MACE-MPA-0 (machine-learned potential) predicts that InFeRh4Al2 (P4/mmm, No. 123) (remark: not the ground state) has a lowest Γ-point phonon frequency excluding acoustic modes (imaginary reported as negative) of 111.1 1/cm.
r2SCAN meta-GGA predicts that Sc5Ga2As (Amm2, No. 38) (remark: metallic, and in good metals electrons carry most of the heat) has a Pugh's ratio B/G of 1.30, a longitudinal sound velocity vL of 6.15 km s⁻¹, a speed of sound (transverse waves) of 3.78 km s⁻¹, an average acoustic velocity of 4.18 km s⁻¹, a Debye characteristic temperature of 455 K and an amorphous limit of the lattice thermal conductivity of 1.0 W/mK.
r2SCAN meta-GGA gives Hf2TiAlN (P4/mmm, No. 123) an unsigned quadrupole coupling constant (QCC) of Ti of 60.5 MHz, a highest ν_NQR(Ti) of 13.0 MHz, an Al-site Vzz of -0.51 ×10²¹ V/m², an EFG asymmetry (Al) of 0.00, an unsigned quadrupole coupling constant (QCC) of Al of 1.82 MHz and a highest ν_NQR(Al) of 0.547 MHz.
r2SCAN meta-GGA gives Na2LiCa3Mg3Sb2PTe3 (P31m, No. 157) a V/N of 27.8 Å3/atom.
r2SCAN meta-GGA predicts that a neutral lanthanum-site vacancy (V_La) in La3IrSn (Pnma, No. 62) (under lanthanum-rich conditions) has a formation energy E_f of 2.25 eV.
r²SCAN+U gives TlZnVF6 (Imma) an electron density-of-states effective mass of 20 mₑ, an effective conduction band density of states (300 K) of 2.3e+21 per cm³, a separation between the lowest conduction band and the next one of the same spin of 0.99 eV, a mh* (DOS) of 24 mₑ, an effective density of states at the valence band edge at 300 K of 2.9e+21 per cm³ and a ΔE to next VB (same spin) of 0.02 eV.
r²SCAN + SOC gives 3R-molybdenum disulfide (R3m, No. 160) (remark: The undoped crystal's own electrons and holes change the coefficient by 10 μV/K or more up to 10¹⁸ per cm³ at 900 K, and the second set's often at heavier doping and lower temperature too. Those values hang on the gap, and on giving electrons and holes the same relaxation time. r2SCAN usually makes a gap too narrow. HSE06 gives these bands a gap of 1.41 eV) a Sa (undoped, 600 K) of -145 μV/K, a Sa (undoped, 900 K) of -70 μV/K, an undoped thermopower at 600 K with ∇T along c of 186 μV/K and an undoped thermopower at 900 K with ∇T along c of 81 μV/K.
GW (G0W0@r²SCAN) predicts that MgCd2Se3 (Imm2, No. 44) has a calculated electronic band gap of 2.59 eV.
HSE06 hybrid DFT predicts that Cd3Be5S4Se4 (P3m1, No. 156) (at p = 16 GPa) has a V/N of 16.5 Å3/atom.
HSE06 + SOC gives electron transport in La2ZnPdO6 (P2_1/c, No. 14) a S at carrier concentration 1e+18 cm⁻³ and T = 300 K of -600 μV/K, a S at carrier concentration 1e+19 cm⁻³ and T = 300 K of -402 μV/K, a S at carrier concentration 1e+20 cm⁻³ and T = 300 K of -213 μV/K and a S at carrier concentration 1e+21 cm⁻³ and T = 300 K of -69 μV/K.
r2SCAN meta-GGA gives a single tin impurity atom in ScV2Al20 (Fd-3m, No. 227) (remark: it replaces Al) an E_sol at the solubility limit of 0.44 eV and a ΔV on adding the solute of 8.0 Å³ per solute atom.
When Y2O3 (Ia-3) is measured, the band gap is 5.6 eV (approximate). When Y2O3 (cubic, Ia-3) is measured, the band gap is 5.6 eV. GW (G0W0@r²SCAN) gives hexagonal yttrium oxide (P-3m1, No. 164) a calculated lowest direct bandgap of 6.51 eV, a Z_VBM of 0.77, a Z(CBM) of 0.84, a calculated Eg (with SOC) of 6.33 eV and a calculated SOC-corrected minimum direct gap of 6.51 eV.
r2SCAN meta-GGA gives RhSn4S8 (R-3m) a K0 of 57 GPa.
r2SCAN meta-GGA gives LaHfNi2Si2 (P-3m1, No. 164) a La 5d PDOS per atom integrated over occupied states of 2.2, a centre of gravity of the occupied La 5d states with respect to the Fermi energy of -2.28 eV, a La 4f PDOS per atom integrated over occupied states of 0.2, a centre of gravity of the occupied La 4f states with respect to the Fermi energy of -1.71 eV, a Hf 5d PDOS per atom integrated over occupied states of 3.2 and a centre of gravity of the occupied Hf 5d states with respect to the Fermi energy of -3.34 eV.
r2SCAN meta-GGA predicts that YAg2GaS4 (P1, No. 1) has a K0 of 48 GPa.
r2SCAN meta-GGA gives Y2ScAl3 (P4/mmm) a Drude plasma frequency of 3.43 eV, an rms Fermi velocity ⟨v_F²⟩^(1/2) of 4.94 ×10⁵ m/s, a figure of merit ρ0λ of 22.2 ×10⁻¹⁶ Ω m², a plasma frequency along the direction where it is lowest of 2.99 eV, a plasma frequency along the direction where it is highest of 3.62 eV and a ρ0λ along the best axis of 20.2 ×10⁻¹⁶ Ω m².
HSE06 hybrid DFT predicts that Ag2AsPSe4 (P1, No. 1) has a calculated electronic band gap of 2.20 eV.
r²SCAN with HSE06 band edges gives S on N's site in Sr2TaN3 (Cmc21) (site 8b at 0.14 0.2 0.53, in the growth that favours it most) (remark: further charges may be stable) an E_form at the VBM (q = -1) of 5.82 eV.
SevenNet-l3i5 (machine-learned potential) gives RuNi2Al3 (P-3m1, No. 164) a V/N of 12.5 Å3/atom.
DFT-LDA gives TiAu2Cu (P4mm) a DOS within ~0.2 eV of EF of 0.956 states/eV per atom, an average electron speed at the Fermi level of 1.975 10⁵ m/s, a spin polarization near the Fermi level of 9.99 % and a maximum site-projected spin moment of 0.217 μB.
WC gives scandium incorporated on the calcium sublattice (Sc_Ca) in ordered Sr0.5Ca0.5Si2 (P-3m1, No. 164) (substitution level 1/4) a DOS within ~0.4 eV of EF of 0.260 states/eV per atom.
DFT-LDA gives CsKCa2As2 (P4mm, No. 99) a harmonic average of the effective mass of holes over crystal directions of 0.772 mₑ.
a learned potential gives melt-quenched amorphous arsenic-selenium (32 at.% As and 68 at.% Se) a mass density (ρ) of 4.240 g/cm^3, an atomic number density ρ0 of 32.872 atoms/nm³ and a mean coordination number of 2.324.
r2SCAN meta-GGA gives Rh2P (Fm-3m) a (1/ρ)(dρ/dT) at 300 K of 0.38 % per K, a ρ(77 K) of 0.51 μΩ cm, a ρ_wire (8 nm, 300 K, best of three axes) of 16 μΩ cm, a current-weighted MFP at 300 K of 25 nm, a Drude lifetime τD at T = 300 K of 27 fs and an electronic thermal conductivity κe at 300 K estimated using the Wiedemann-Franz law of 190 W/mK.
r2SCAN meta-GGA gives TaV5Mo4 (P4/mmm, No. 123) an imaginary part of the interband dielectric function at 0.5 eV of 102, an imaginary part of the interband dielectric function at 0.75 eV of 48, an imaginary part of the interband dielectric function at 1 eV of 30, an imaginary part of the interband dielectric function at 1.25 eV of 27, an imaginary part of the interband dielectric function at 1.5 eV of 27 and an imaginary part of the interband dielectric function at 2 eV of 27.
HSE06 hybrid DFT predicts that RbAuSeS2 (C2/c, No. 15) has a calculated lowest direct bandgap of 2.55 eV, a calculated Eg (with SOC) of 2.33 eV and a calculated SOC-corrected minimum direct gap of 2.52 eV.
HSE06 hybrid DFT predicts that an indium-site vacancy (V_In) in CuAu-type In0.5Ga0.5As (long-range-ordered alloy) (remark: v_In can rearrange into a lower defect) has a net spin moment at charge 0 of 1 μB, a net spin moment at charge -1 of 2 μB and a net spin moment at charge -2 of 1 μB.
RPA@r²SCAN predicts that BP (boron phosphide) (R-3m, No. 166) has a total energy per atom referenced to the zinc-blende (B3) structure of 110.4 meV per atom.
r²SCAN+D3(BJ) predicts that ZrSn3Se8 (R-3m, No. 166) has an E_form of -0.67 eV per atom.
r2SCAN meta-GGA predicts that Y4Ru7Ge6 (Im-3m, No. 229) has an Y 4d PDOS per atom integrated over occupied states of 2.1, a centre of gravity of the occupied Y 4d states with respect to the Fermi energy of -2.62 eV, a Ru 4d PDOS per atom integrated over occupied states of 7.4, a centre of gravity of the occupied Ru 4d states with respect to the Fermi energy of -1.96 eV, a Ge 4s PDOS per atom integrated over occupied states of 1.3 and a centre of gravity of the occupied Ge 4s states with respect to the Fermi energy of -8.83 eV.
r²SCAN+rVV10 predicts that SrAgTe2Se4 (I-42m, No. 121) has a hyperbolic window width of 0.18 eV and an absorptive part ε2 of the interband dielectric function averaged from 800 to 2500 nm of 39.
r²SCAN+rVV10 gives ordered Mg0.5Hg0.5Se (Pmn2_1, No. 31) (at 300 kelvin) a κL of 0.74 W/mK, a lattice thermal conductivity κ_pure of isotopically pure material of 0.75 W/mK, a lattice thermal conductivity at a grain size of 100 nm of 0.63 W/mK, a thermal diffusivity of the lattice of 0.52 mm²/s, an isochoric volumetric heat capacity of 1.43 MJ/(m³ K) and an anharmonic phonon linewidth as a percentage of phonon frequency (weighted by heat capacity) of 6.2.